Simulation summary

* Ta₂N₃F [Amm2]: r2SCAN bulk modulus B0 168 GPa
* Ag₁₂Al₁₂TeSe₁₂S₁₁ [P1]: r2SCANh calculated Eg 2.5 eV
* Hf₃Te₂ [I4/mmm], -0.75% (001) biaxial strain: HSE06+D3(BJ) near-Fermi-level density of states (DOS, window half-width ≈ 0.2 eV) 0.302 states/eV per atom, strain energy per atom 2.221 meV/atom, avg. in-plane stress (+ = tension) -2.041 GPa
* CaAu₂GaAl [I-4m2]: r2SCAN+SOC near-Fermi-level density of states (DOS, window half-width ≈ 0.2 eV) 0.434 states/eV per atom
* LaAuSn [F-43m], (110) surface, 9.7 Å film: TASK calculated minimum direct band gap 0.425 eV
* ZnAl₂O₄ spinel, Li_{Zn} center: r2SCAN with HSE06 band edges (remark: further charges may be stable) (0/−) level relative to the valence band maximum 1.21 eV, (0/−) level's depth below the conduction band minimum 4.78 eV
* Na2CrZr2S6 [C2/m]: HSE06 calculated Eg (one spin channel) 2.33 eV
* LiMgIrSn [F-43m]: r2SCAN+rVV10 net spin moment 0.0 μ_B/atom
* MgF₂ (110)/FeGa₃ (001): r2SCAN+rVV10 ideal work of separation 0.44 J/m2, shortest nearest-neighbour distance across the interface 2.09 Å, potential step due to the interface dipole -0.19 eV
* Mg₂RhZn [Cmcm]: r2SCAN average volume of magnesium atoms by Bader partitioning 6.4 Å3, average volume of rhodium atoms by Bader partitioning 34.5 Å3, average volume of zinc atoms by Bader partitioning 18.9 Å3
* CaAg6Ga2 [P4/mmm]: r2SCAN Drude plasma energy ħΩ_p 5.93 eV, √⟨v_F²⟩ 8.80 ×10⁵ m/s, product of electrical resistivity ρ and carrier mean free path λ 12.7 ×10⁻¹⁶ Ω m², lowest plasma frequency ωp 5.11 eV, Drude plasma energy (maximum over directions) 6.30 eV, best-axis ρλ 11.2 ×10⁻¹⁶ Ω m²
* Na2CaPbF6 [R3]: HSE06 calculated smallest direct gap 6.17 eV, calculated band-gap energy (incl. SOC) 5.79 eV, calculated smallest same-k valence-to-conduction gap with SOC 5.79 eV